Experimentally, unstrained CuAlS2 (chalcopyrite, I-42d) has a refractive index of 2.4. With DFT-r2SCAN, we obtain for chalcopyrite CuAlS2 (space group I-42d) (+2% biaxial strain in the (110) plane, other dimensions held) a strong-absorption onset (α = 10 μm⁻¹) of 3.275 eV, a reflectance R at λ = 589 nm of 21.13 %, an optical constant n at 589 nm of 2.702, an imaginary part of the refractive index at 589 nm of 0.013, an optical constant n at 193 nm of 2.975 and an imaginary part of the refractive index at 193 nm of 1.071.
With DFT-PBEsol, we obtain for monoclinic CsNaI2O6 (space group Pm) a strong-absorption onset (α = 10 μm⁻¹) of 3.211 eV, a reflectance R at λ = 589 nm of 14.80 %, an optical constant n at 589 nm of 2.250, an imaginary part of the refractive index at 589 nm of 0.000, an optical constant n at 193 nm of 1.779 and an imaginary part of the refractive index at 193 nm of 0.872.
Calculations on Al3B3N3SbP2 (space group P31m) (+0.75% biaxial strain in the (0001) plane) with DFT-HSE06 yield a strong-absorption onset (α = 10 μm⁻¹) of 3.325 eV, a reflectance R at λ = 589 nm of 22.89 %, an optical constant n at 589 nm of 2.834, an imaginary part of the refractive index at 589 nm of 0.044, an optical constant n at 193 nm of 2.512 and an imaginary part of the refractive index at 193 nm of 1.652.
Calculations on monoclinic HgCN2 (space group P2_1/c) (-1.5% biaxial strain in the (001) plane, other dimensions held) with DFT-HSE06 yield a strong-absorption onset (α = 10 μm⁻¹) of 3.977 eV, a reflectance R at λ = 589 nm of 14.43 %, an optical constant n at 589 nm of 2.225, an imaginary part of the refractive index at 589 nm of 0.000, an optical constant n at 193 nm of 2.187 and an imaginary part of the refractive index at 193 nm of 0.714.